r²SCAN predicts that rhombohedral Mg$_2$GaNbO$_6$ (space group R3) has a unit cell volume (hexagonal axes, Z = 3) of 315.9 Å³. PET-OMAD-S (machine-learned potential) predicts that PbGeSi2O8 (space group P3m1) has a volume of the conventional unit cell (Z = 1) of 251.3 Å³.